rhombohedral Nb4LiNa3N8 in #166 by MACE-MPA-0 (machine-learned potential) -> cell volume V (hexagonal axes, 48 atoms) 577.5 Å³, volume per atom 12.03 Å³